{"formula": "Ti2Ni3Bi3", "sg": "P3_112, no. 151", "xc": "r2SCAN+rVV10", "atomic volume [A^3/atom]": 19.3}
{"formula": "LaCu3S3", "sg": "R-3", "case": "at 300 K", "xc": "r²SCAN", "cubic-to-harmonic force ratio in percent at classical thermal displacements": 24, "four-phonon share of heat-carrying phonon scattering in per cent": 29, "coherences' conductivity κC as a percentage of total lattice thermal conductivity": 17}